First-principles data

monoclinic tungsten trioxide (P2_1/c, No. 14), self-trapped electron polaron | r2SCAN (remark: no self-trapped carrier was found) | self-trapping energy E_ST: 0.00 eV
silver orthosilicate (P4_2/n, No. 86), self-localized hole | r2SCAN (remark: no self-trapped carrier was found) | self-trapping energy E_ST: 0.00 eV